tetragonal gadolinium tin oxide GdSnO (space group P4/nmm), N_O defect, 1 of 8 replaced / r²SCAN / density of electronic states g(E) within roughly 0.4 eV on either side of the Fermi level: 0.260 states/eV per atom / spin polarisation of the electronic states near the Fermi level: 4.21 % / net magnetic moment of the simulation cell (spin only): 55.86 Bohr magnetons / maximum spin magnetic moment on a single atom: 6.911 Bohr magnetons
monoclinic intermetallic MgZr2 (space group C2/m), Hf_Zr defect, 1 of 24 replaced / BEEF-vdW / density of electronic states g(E) within roughly 0.4 eV on either side of the Fermi level: 0.883 states/eV per atom
monoclinic intermetallic Co4PdPt2Mn2 (space group C2/m) / r²SCAN / density of electronic states g(E) within roughly 0.4 eV on either side of the Fermi level: 0.699 states/eV per atom / spin polarisation of the electronic states near the Fermi level: -52.04 % / maximum spin magnetic moment on a single atom: 3.688 Bohr magnetons
LaCu3O4 (space group Pm-3n), at 12 GPa / HSE / density of electronic states g(E) within roughly 0.4 eV on either side of the Fermi level: 0.293 states/eV per atom
SnGe13 (space group Imm2), neutral Ge interstitial, 28-atom cell / HSE / density of electronic states g(E) within roughly 0.4 eV on either side of the Fermi level: 0.237 states/eV per atom
Y6Sb5S (space group C2/m) / r2SCAN-L / density of electronic states g(E) within roughly 0.4 eV on either side of the Fermi level: 0.211 states/eV per atom
tetragonal intermetallic LaPd9In2 (space group P4/mmm) / HSE / density of electronic states g(E) within roughly 0.4 eV on either side of the Fermi level: 0.378 states/eV per atom
Ba2Au3AgGa4 (space group P-4m2) / r2SCAN+SOC / density of electronic states g(E) within roughly 0.4 eV on either side of the Fermi level: 0.508 states/eV per atom
hexagonal intermetallic SrAg4Zn (space group P-6m2) / r²SCAN (remark: doubtful) / density of electronic states g(E) within roughly 0.4 eV on either side of the Fermi level: 0.354 states/eV per atom
rhombohedral strontium zinc antimonide SrZn3Sb3 (space group R-3), Zn_Sb (q = 0) defect, supercell size: 28 atoms / GGA-PBEsol / density of electronic states g(E) within roughly 0.4 eV on either side of the Fermi level: 0.305 states/eV per atom
hexagonal La5Si3O (space group P63/mcm), Cl_O defect, 1 of 4 replaced / GGA-PBEsol / density of electronic states g(E) within roughly 0.4 eV on either side of the Fermi level: 0.742 states/eV per atom
SnGe3Si (space group Cm) / vdW-DF3-opt2 / density of electronic states g(E) within roughly 0.4 eV on either side of the Fermi level: 0.070 states/eV per atom